First-principles data

[GFN1-xTB (tight binding)] orthorhombic Hf1 O8 Ti3 (Immm, No. 71): unit cell volume = 232.9 Å³, number of formula units Z = 2, volume per atom = 9.704 Å³
[r2SCAN] RhPt2Bi4 (C2/m): cell volume V (Z = 2) = 339.4 Å³
[SCAN+rVV10] ScAuO2 (R-3m): unit cell volume (hexagonal axes, Z = 3) = 164.2 Å³
[r²SCAN+rVV10] monoclinic ordered Sr2TeBr1.5Cl0.5 (Cm, No. 8): unit cell volume (20 atoms) = 683.1 Å³, volume per atom = 34.15 Å³